Simulation summary

rev-vdW-DF2 gives hexagonal Ba2N (P-6m2) (remark: the magnetic order is undecided) a maximum on-site magnetic moment of 0.17 Bohr magnetons, a magnetization of 0.03 T and an abs((N_↑ − N_↓)/(N_↑ + N_↓)) at EF of 19 %. r²SCAN+U predicts that tetragonal LiZnNiF6 (P4_2nm) has a Zn 3d PDOS per atom integrated over occupied states of 9.9, a DOS-weighted average of E − E_VBM over occupied Zn 3d states of -3.24 eV, a Ni 3d PDOS per atom integrated over occupied states of 7.9, a DOS-weighted average of E − E_VBM over occupied Ni 3d states of -3.27 eV, a F 2p PDOS per atom integrated over occupied states of 5.7 and a DOS-weighted average of E − E_VBM over occupied F 2p states of -2.92 eV. HSE06+SOC predicts that sylvanite AgAuTe4 has a Seebeck coefficient S of the undoped material at 300 K along the principal axis of lowest conductivity of 64 μV K⁻¹, a Seebeck coefficient S of the undoped material at 600 K along the principal axis of lowest conductivity of 40 μV K⁻¹ and a Seebeck coefficient S of the undoped material at 900 K along the principal axis of lowest conductivity of 28 μV K⁻¹. r2SCAN predicts that tetragonal La2ZnAl (P4/mmm) has an ε2^inter(3 eV) of 9.5 and an ε2^inter(5 eV) of 5.1.